* NiSeS (P2_13): r2SCAN volume 16.0 Å³ per atom
* Ta2VFe3 (R-3m), +4.5% biaxial strain in the (0001) plane: r2SCAN (remark: doubtful) volume 14.6 Å³ per atom